Simulation summary

| Formula | Symmetry | System | Functional | Remark | Result |
|---|---|---|---|---|---|
| PdCo | P-6m2, #187 | (11-20) facet, 5.3 Å film | PBEsol | doubtful | spin polarization P close to the Fermi level -74.42 % |
| AcSCl | F-43m, #216 | (110) facet, 12.3 Å film | r²SCAN+rVV10 | - | calculated minimum direct band gap 3.618 eV |
| PbMoF6 | R-3 | - | SevenNet-0 (machine-learned potential) | - | lowest q = 0 optical phonon frequency ν_opt (minus sign if imaginary) 73.03 cm^-1 |
| Zn4Co3 | I4/mmm, #139 | - | r2SCAN | - | wavelength of the reflectance dip 400 nm; minimum reflectance of the dip 50 % |
| Bi2Mg5Te2 | P4_2/nmc, #137 | - | r²SCAN+rVV10 | - | modulus of elasticity in shear 16 GPa; Young's modulus of elasticity 41 GPa |
| Rh7Ru5 | Cmmm, #65 | - | r2SCAN | - | unscreened plasma frequency 6.46 eV; rms electron group velocity at E_F 4.89 ×10⁵ m/s; product of electrical resistivity ρ and carrier mean free path λ 6.40 ×10⁻¹⁶ Ω m²; minimum plasma frequency 5.89 eV; largest principal value of ω_p 7.38 eV; figure of merit ρλ along the optimal transport axis 5.09 ×10⁻¹⁶ Ω m² |
| TbCuB5O10 | Ibam | at 600 K | r2SCAN | - | median group velocity v_g of the heat carriers in the direction of maximum thermal conductivity 2.9 km/s; median phonon scattering time for heat-carrying modes in the direction of best heat conduction 0.71 ps |
| Cs4FrHBr4 | I4/m, #87 | +1.5% uniaxial strain along [100] | r²SCAN+rVV10 | - | average volume per atom 45 Å³/atom |
| PdNiCsF6 | C2, #5 | - | HSE06 | - | calculated bandgap energy 2.8 eV |
| BaCe(AsO4)2 | P-3 | - | r2SCAN | - | formation energy relative to the convex hull 35 meV/atom; cohesive energy 5.20 eV per atom; ρ 4.55 g/cm³ |
| CuTi4N3 | P63/mmc | - | r2SCAN | - | average volume per atom 11 Å³/atom |
| lautite (CuAsS) | Pnma | - | r2SCAN | - | ratio of absorption cross-section to particle volume for a small sphere suspended in water at wavelengths of 400 to 700 nm 8.5 μm²/μm³; ratio of absorption cross-section to particle volume for a small sphere suspended in water at wavelengths of 700 to 1350 nm 3.2 μm²/μm³ |